Computed values

We ran r2SCAN on Ba₃MgIr₂O₉ [P3̄m1] (remark: metallic, and in good metals electrons carry most of the heat) and found that its Pugh's ductility index (B/G) is 1.81, its longitudinal elastic wave velocity (v_l) is 5.66 km s⁻¹, its transverse elastic wave velocity v_t is 3.20 km s⁻¹, its average acoustic velocity is 3.55 km s⁻¹, its T_Debye is 448 K and its κ_L,min is 1.2 W/(m·K). We ran r2SCAN on Sr₃Ni₆Sb₄P₂ [Immm] and found that its Bader partial charge averaged over Sr sites is 1.38 e, its Bader partial charge averaged over Ni sites is -0.18 e, its Bader partial charge averaged over Sb sites is -0.46 e and its Bader partial charge averaged over P sites is -0.62 e. When Na2PbTeSe [Cmcm] is calculated with r²SCAN+rVV10, the per-atom electron population of the occupied Pb(6s) states is 1.9, the mean energy of the filled lead 6s states measured from the valence band edge is -7.75 eV, the per-atom electron population of the occupied Pb(6p) states is 1.7, the per-atom electron population of the occupied Te(5s) states is 1.8, the mean energy of the filled tellurium 5s states measured from the valence band edge is -10.64 eV and the per-atom electron population of the occupied Te(5p) states is 5.1. We ran HSE06 on interstitial O in NaErO2 [C2/c] (remark: further charges may be stable; 4f levels left out) and found that its E(+1/0) - E_VBM is 0.41 eV, its donor ionization energy (+1/0) is 5.46 eV, its E(0/−2) - E_VBM is 3.63 eV and its E_CBM - E(0/−2) is 2.24 eV. When a chlorine-on-oxygen substitution neighboring interstitial hydrogen in red copper oxide [Pn3̄m] is calculated with HSE06, the binding energy E_b (E_F at the VBM, positive means attraction) is 0.14 eV, the binding energy E_b (E_F at midgap, positive means attraction) is 1.28 eV and the binding energy E_b (neutral defects, positive means attraction) is 1.66 eV. We ran r²SCAN+rVV10 on a-Hf₂₆.₆Zr₆.₆Al₃.₉Si₂O₃₀.₅N₃₀.₅ (remark: a learned potential made the glass; this method failed its lab check; its conductivities tend to be low) and found that its thermal conductivity (Allen-Feldman, 100 K) is 0.386 W/(m·K), its thermal conductivity (Allen-Feldman, 150 K) is 0.531 W/(m·K), its thermal conductivity (Allen-Feldman, 200 K) is 0.646 W/(m·K), its thermal conductivity (Allen-Feldman, 250 K) is 0.732 W/(m·K), its thermal conductivity (Allen-Feldman, 400 K) is 0.876 W/(m·K) and its thermal conductivity (Allen-Feldman, 500 K) is 0.922 W/(m·K). When Rb₂CoMnS₄ [Fddd] is calculated with r²SCAN+rVV10, the density of states at the Fermi level is 0.14 per eV per atom. We ran r²SCAN + spin-orbit coupling on holes in silver hexafluorotitanate [P4₂/mnm] (remark: The holes are so heavy that they may hop rather than move in bands, which the calculation assumes) and found that its thermoelectric power (TEP) at 600 K with doping of 1e+18 per cubic centimetre is 864 μV K⁻¹, its thermoelectric power (TEP) at 600 K with doping of 1e+19 per cubic centimetre is 665 μV K⁻¹, its thermoelectric power (TEP) at 600 K with doping of 1e+20 per cubic centimetre is 467 μV K⁻¹ and its thermoelectric power (TEP) at 600 K with doping of 1e+21 per cubic centimetre is 269 μV K⁻¹. We ran HSE06 on a zinc-on-hafnium substitution in a-HfO₂ (arithmetic mean over sites) (remark: this method failed its lab check; a learned potential made the glass) and found that its acceptor ionization energy (0/−1) is 2.04 eV, its E_CBM - E(0/−1) is 3.57 eV, its E(−1/−2) - E_VBM is 1.14 eV and its E_CBM - E(−1/−2) is 4.48 eV. We ran r2SCAN on Sc₂Rh₅GaB₂ [P4/mbm] and found that its average QTAIM atomic volume of Sc is 9.8 Å3, its average QTAIM atomic volume of Rh is 16.9 Å3, its average QTAIM atomic volume of Ga is 12.2 Å3 and its average QTAIM atomic volume of B is 7.5 Å3. When Ni₃Pt₄Ga₂ [C2/m] is calculated with r2SCAN, the mean atomic volume is 13 Å³/atom. When LaScGa₂ [P4/mmm] is calculated with PBEsol, the mean ρ_0 × λ over crystal directions is 18.03 10⁻¹⁶ Ω m², the basal-plane resistivity scaling figure of merit (ρ_0λ) is 15.50 10⁻¹⁶ Ω m², the bulk resistivity × MFP, c direction is 26.82 10⁻¹⁶ Ω m² and the ν_VRH is 0.284.